DFT results

Q: What does r2SCAN+rVV10 give for TlCrHfSe4 [P2/m]?
A: The Bader volume averaged over Tl sites is 32.3 Å3, the Bader volume averaged over Cr sites is 10.8 Å3, the Bader volume averaged over Hf sites is 13.0 Å3 and the Bader volume averaged over Se sites is 31.4 Å3.

Task: estimate the r2SCAN result for Ir2PdZn8 [Immm, #71].
Answer: Bader volume averaged over Ir sites 20.4 Å3, Bader volume averaged over Pd sites 17.7 Å3 and Bader volume averaged over Zn sites 12.4 Å3

Q: What does r2SCAN give for Ag3Ca3Zn8 [Immm, #71]?
A: The Bader volume averaged over Ca sites is 14.1 Å3, the Bader volume averaged over Ag sites is 22.2 Å3 and the Bader volume averaged over Zn sites is 19.4 Å3.

Q: What does r2SCAN give for EuPb4Pd2Yb [Amm2, #38]?
A: The Bader volume averaged over Eu sites is 21.6 Å3, the Bader volume averaged over Yb sites is 19.2 Å3, the Bader volume averaged over Pd sites is 22.8 Å3 and the Bader volume averaged over Pb sites is 29.0 Å3.

Task: estimate the r2SCAN result for Nb6TaW [Amm2, #38].
Answer: Bader volume averaged over Ta sites 18.6 Å3, Bader volume averaged over Nb sites 16.9 Å3 and Bader volume averaged over W sites 21.4 Å3

Q: What does r2SCAN give for Ag6Ga3Sr2 [R-3c, #167]?
A: The Bader volume averaged over Sr sites is 19.4 Å3, the Bader volume averaged over Ag sites is 23.3 Å3 and the Bader volume averaged over Ga sites is 17.6 Å3.

Q: What does r2SCAN+rVV10 give for C10H12N4O5S [P1]?
A: The Bader volume averaged over C sites is 6.8 Å3, the Bader volume averaged over H sites is 4.5 Å3, the Bader volume averaged over O sites is 15.8 Å3, the Bader volume averaged over N sites is 14.3 Å3 and the Bader volume averaged over S sites is 25.3 Å3.

Task: estimate the r2SCAN result for AgBi2NpO8 [P-1, #2].
Answer: Bader volume averaged over Ag sites 16.8 Å3, Bader volume averaged over Bi sites 18.3 Å3, Bader volume averaged over Np sites 13.6 Å3 and Bader volume averaged over O sites 14.0 Å3

Q: What does r2SCAN give for CMgSc2Si [P4/mmm, #123]?
A: The Bader volume averaged over Sc sites is 11.2 Å3, the Bader volume averaged over Mg sites is 5.8 Å3, the Bader volume averaged over Si sites is 36.7 Å3 and the Bader volume averaged over C sites is 19.1 Å3.

Task: estimate the r2SCAN result for Al4Ba2IrPt [Amm2, #38].
Answer: Bader volume averaged over Ba sites 29.1 Å3, Bader volume averaged over Ir sites 40.9 Å3, Bader volume averaged over Pt sites 39.0 Å3 and Bader volume averaged over Al sites 14.0 Å3

Task: estimate the r2SCAN result for double perovskite Ba2HoO6Ru.
Answer: Bader volume averaged over Ba sites 22.3 Å3, Bader volume averaged over Ho sites 12.3 Å3, Bader volume averaged over Ru sites 9.6 Å3 and Bader volume averaged over O sites 13.0 Å3

Q: What does r2SCAN give for Mg5Zr7 [Cm, #8]?
A: The Bader volume averaged over Mg sites is 12.5 Å3 and the Bader volume averaged over Zr sites is 30.2 Å3.

Q: What does r2SCAN+rVV10 give for Cs2MoSe4 [Pnma, #62]?
A: The Bader volume averaged over Cs sites is 37.9 Å3, the Bader volume averaged over Mo sites is 16.4 Å3 and the Bader volume averaged over Se sites is 39.7 Å3.

Q: What does r2SCAN give for KS2Ti [R-3m, #166]?
A: The Bader volume averaged over K sites is 19.5 Å3, the Bader volume averaged over Ti sites is 9.9 Å3 and the Bader volume averaged over S sites is 27.2 Å3.

Task: estimate the r2SCAN result for GaNa3O12S3 [R-3, #148].
Answer: Bader volume averaged over Na sites 9.0 Å3, Bader volume averaged over Ga sites 6.7 Å3, Bader volume averaged over S sites 3.5 Å3 and Bader volume averaged over O sites 15.6 Å3

Q: What does r2SCAN give for Ag5GaMg6 [Cmmm, #65]?
A: The Bader volume averaged over Mg sites is 6.3 Å3, the Bader volume averaged over Ag sites is 29.8 Å3 and the Bader volume averaged over Ga sites is 30.1 Å3.

Task: estimate the r2SCAN result for AmNa3O8V2 [P21/c, #14].
Answer: Bader volume averaged over Na sites 8.8 Å3, Bader volume averaged over Am sites 17.9 Å3, Bader volume averaged over V sites 7.6 Å3 and Bader volume averaged over O sites 17.1 Å3

Task: estimate the r2SCAN+U result for C2FeKO6 [R-3, #148].
Answer: Bader volume averaged over K sites 19.2 Å3, Bader volume averaged over Fe sites 7.6 Å3, Bader volume averaged over C sites 3.2 Å3 and Bader volume averaged over O sites 14.7 Å3

Q: What does r2SCAN+rVV10 give for BaRh2Bi2 [P21/m]?
A: The Bader volume averaged over Ba sites is 25.8 Å3, the Bader volume averaged over Rh sites is 22.6 Å3 and the Bader volume averaged over Bi sites is 26.2 Å3.

Task: estimate the r2SCAN result for MgPtZr [Pnma, #62].
Answer: Bader volume averaged over Mg sites 5.9 Å3, Bader volume averaged over Zr sites 15.8 Å3 and Bader volume averaged over Pt sites 35.6 Å3

Task: estimate the r2SCAN result for Au3BaPt [P63/mmc, #194].
Answer: Bader volume averaged over Ba sites 23.9 Å3, Bader volume averaged over Pt sites 19.8 Å3 and Bader volume averaged over Au sites 24.1 Å3

Q: What does r2SCAN give for C14 Laves phase Ru2Sm?
A: The Bader volume averaged over Sm sites is 16.9 Å3 and the Bader volume averaged over Ru sites is 18.7 Å3.

Task: estimate the r2SCAN+rVV10 result for C22H18N4O2 [P-1].
Answer: Bader volume averaged over C sites 10.1 Å3, Bader volume averaged over H sites 5.5 Å3, Bader volume averaged over O sites 16.6 Å3 and Bader volume averaged over N sites 15.0 Å3

Q: What does r2SCAN give for Al3CuMn2 [P4/mmm, #123]?
A: The Bader volume averaged over Mn sites is 15.6 Å3, the Bader volume averaged over Cu sites is 17.4 Å3 and the Bader volume averaged over Al sites is 10.8 Å3.